LaInO3 (lanthanum indate) (P6_3cm, #185)
functional: r2SCAN
remark: signs depend on the cell's orientation
frequency-doubling coefficient d33: 0.49 pm/V
frequency-doubling coefficient d31: -0.49 pm/V

AgBS2 (I-42d)
functional: r2SCAN
remark: signs depend on the cell's orientation
frequency-doubling coefficient d14: 16.1 pm/V

Na3NpO4(OH)2 (Fdd2, #43)
functional: r2SCAN
remark: signs depend on the cell's orientation
frequency-doubling coefficient d32: -1.50 pm/V
frequency-doubling coefficient d31: -0.69 pm/V
frequency-doubling coefficient d33: 0.58 pm/V

Zn4OS3 (P-43m, #215)
functional: r2SCAN
remark: signs depend on the cell's orientation
frequency-doubling coefficient d14: 0.93 pm/V